First-principles data

Calculations on GeSb2SnTe5 (No. 160) with rVV10 yield a softest optical mode frequency at q = 0 (negative if unstable) of 23.27 cm⁻¹.

With r2SCAN+rVV10, we obtain for CuPrSe3Sr (No. 62) (remark: 4f levels left out) a ΔE_hull of 0.0 meV per atom and a density ρ of 5.71 g/cc.

With r2SCAN+U+rVV10 shifted to the HSE06 gap, we obtain for AsCrO5 (No. 14) a static refractive index n(0) of 2.13, an ε_inf of 4.54, an index of refraction n for 589 nm light of 2.22, an optical anisotropy Δn in the long-wavelength limit of 0.075, a Δn(589 nm) of 0.061 and an Abbe's number of 16.

Calculations on AuCa5Zn4 (No. 123) with r²SCAN yield a theoretical Eg of 0.0 eV.

With r²SCAN, we obtain for YScGaSbO7 (Ima2) a bulk elastic modulus of 159 GPa.

Calculations on Ti3VC2Sb2 (P3m1) with r²SCAN yield a lightness in the CIE L*a*b* color space of 76, a CIELAB a* of 2, a CIELAB b* of 12 and a CIELAB chroma of 13.

With r2SCAN+rVV10, we obtain for GeKPuS3 (No. 11) a saturation magnetic polarisation Js of 0.36 T.

With r2SCAN+SOC, we obtain for mobile holes (h⁺) in SeTeZn2 (No. 160) (remark: The undoped crystal's own electrons and holes change the coefficient by 10 μV/K or more up to 10¹⁸ per cm³ at 900 K, and the second set's often at heavier doping and lower temperature too. Those values hang on the gap, and on giving electrons and holes the same relaxation time. r2SCAN usually makes a gap too narrow. HSE06 gives these bands a gap of 1.26 eV) a maximum power factor per unit relaxation time (PF/τ) at 300 K of 3.3 ×10¹⁰ W/(m K² s), a maximum power factor per unit relaxation time (PF/τ) at 600 K of 11 ×10¹⁰ W/(m K² s) and a maximum power factor per unit relaxation time (PF/τ) at 900 K of 20 ×10¹⁰ W/(m K² s).

With r²SCAN, we obtain for CoNiPd2(11-20) surface (No. 160) (5.3-Å-thick slab) a γ_surf of 1.8 J/m^2.

With rVV10, we obtain for 3R-S2W (No. 160) (-0.8% strain applied along the [1-100] axis) an elastic strain energy of 0.793 meV per atom and an axial stress under uniaxial loading (tensile positive) of -1.718 GPa.

With r2SCAN+U and HSE06, we obtain for KO3U (No. 221) a vibrational frequency with the highest IR intensity of 442 cm⁻¹, an intensity of the strongest infrared line of 6029 km/mol, an IR intensity summed over all modes of 7353 km/mol and an ωLO,max of 743 cm⁻¹.

Calculations on Co5Mn (No. 65) with r2SCAN+SOC yield a spin magnetization of 2.20 T.

With r²SCAN, we obtain for O4RhV (No. 63) (temperature: 300 K) an a-axis phonon thermal conductivity κph of 30 W/(m K), a lattice contribution to the b-axis thermal conductivity of 29 W/(m K) and a lattice thermal conductivity along the c axis of 44 W/(m K).

Calculations on an atomically thin sheet of PbSeTeZn (2L, θ = 180°, Se atop Te) with HISS yield a theoretical min. direct gap of 1.928 eV.

With r²SCAN, we obtain for Ga2Te5 (No. 87) a softest optical mode frequency at q = 0 (negative if unstable) of 65.81 cm⁻¹.

With r2SCAN+rVV10, we obtain for Rb2U3Po6 (C2/m) a spin polarisation of the current of 100 %.

With PBEsol, we obtain for Ag2Au3Sr (No. 191) a softest optical mode frequency at q = 0 (negative if unstable) of 24.63 cm⁻¹, a phonon-induced electrical resistivity parallel to the basal plane at 300 K of 16.11 μΩ·cm, a c-axis ρe-ph at 300 K of 7.199 μΩ·cm, a total EPC strength λ of 0.313 and a mean free path of electrons at 300 K of 12.73 nm.

Calculations on Cu2S5Sr2U (No. 12) (temperature: 300 K) with r²SCAN yield a single-grain lattice thermal conductivity κl (a axis, 100 nm grain) of 0.97 W/(m K), a phonon thermal conductivity in the b direction inside one 100 nm grain of 2.2 W/(m K) and a lattice thermal conductivity κL of an individual 100 nm crystallite along the c axis of 0.99 W/(m K).

Calculations on C13H9FO3 (No. 2) with r2SCAN+rVV10 yield a ΔE_hull of 236 meV per atom, a cohesive energy of 5.32 eV/atom and a density ρ of 1.53 g/cc.

Calculations on the Ga self-interstitial (Ga_i) in zinc blende AsGa (growth conditions most conducive to defect formation) with r2SCAN with HSE06 band edges (remark: further charges may be stable) yield a formation energy in the +2 charge state with the Fermi level at the valence band maximum of 2.20 eV, a formation energy in the +1 charge state with the Fermi level at the valence band maximum of 2.00 eV and a formation energy in the 0 charge state with the Fermi level at the valence band maximum of 3.35 eV.

Calculations on AgF11Pd2 (No. 72) with r2SCAN+rVV10 yield a m*h,a of 8.3 m_e, a mh* (∥ b) of 9.7 m_e and a mh* along c of 17 m_e.

With r²SCAN, we obtain for Al8Cr4Ho (No. 139) a Bader volume averaged over Ho sites of 17.0 Å^3, a Bader volume averaged over Cr sites of 16.8 Å^3 and a Bader volume averaged over Al sites of 15.7 Å^3.

Calculations on MgMo2Se4 (Fd-3m) with WC (remark: not the ground state) yield an electronic DOS in a window of about ±0.4 eV centered on the Fermi energy of 0.410 states/eV per atom, a spin polarization near EF of 22.53 % and a largest single-site spin moment (m_max) of 1.983 Bohr magnetons.

Calculations on Ge2In3RhY3 (No. 189) with r²SCAN yield a DOS at EF of 0.25 per eV per atom.